First-principles data

CoNi3Cu4 [Cmm2]
functional: LDA
remark: another spin order may be lower
net moment: 2.52 μB/formula unit

Re2RuB [Cmc21]
functional: r²SCAN
net moment: 0.00 μB/formula unit

O₃SiV [#161]
functional: r²SCAN+U
net moment: 0.00 μB/formula unit

NiPtRh₄ [#6]
functional: HSEsol
remark: another spin order may be lower
net moment: 7.03 μB/formula unit

Ga₂GdLaNi₄ [#187]
functional: r²SCAN
remark: another spin order may be lower
net moment: 7.17 μB/formula unit

HLaSn [#63]
functional: r²SCAN
net moment: 0.00 μB/formula unit

rhombohedral aluminum carbide
functional: r²SCAN+rVV10
net moment: 0.00 μB/formula unit

AlBCr [#63]
functional: r²SCAN
net moment: 0.00 μB/formula unit

L10 MnNi
functional: PBE
remark: other calculations of this phase find no net moment
net moment: 4.39 μB/formula unit

Sm3Mn4Sn4 [Immm]
functional: r²SCAN
remark: 4f moments left out
net moment: 0.00 μB/formula unit

F₂HgSc₄ [#164]
functional: r²SCAN
net moment: 0.00 μB/formula unit

F₃₆MgPt₆Sr₄Zn [#1]
functional: r²SCAN0
net moment: 0.00 μB/formula unit

Ga₇In₆P₁₄Sb [#146]
functional: r²SCANh
net moment: 0.00 μB/formula unit

SOCl2·H2O [P21]
functional: r²SCAN+D4
net moment: 0.00 μB/formula unit

Lu2CI2 [R-3m]
functional: r²SCAN+D4
net moment: 0.00 μB/formula unit

Gd3Pd5RhIn3 [Imm2]
functional: HSE06
remark: another spin order may be lower
net moment: 21.79 μB/formula unit

Ba₃Mg₂Sn₃ [#63]
functional: r²SCAN
net moment: 0.00 μB/formula unit

W2CuAl4Si [P-4m2]
functional: r²SCAN
net moment: 0.00 μB/formula unit

K₂SSe₂ [#36]
functional: r²SCAN
net moment: 0.00 μB/formula unit

GdGeSiZn₂ [#129]
functional: PBEsol
remark: another spin order may be lower
net moment: 6.95 μB/formula unit

B₄Fe₂Mn₃W [#38]
functional: TM
remark: another spin order may be lower
net moment: 8.83 μB/formula unit

Ba₂Mn₂O₅ [#139]
functional: r²SCAN+U
net moment: 0.00 μB/formula unit

Ba₅Co₅O₁₄ [#5]
functional: r²SCAN+U
net moment: 9.00 μB/formula unit

CaLaAlO4 [I4mm]
functional: r²SCAN
net moment: 0.00 μB/formula unit